Formula  Space group  Method  Total spin moment [μB per formula unit]
Rb₂Fe₆O₇  Pnnm  DFT (r2SCAN)  0.01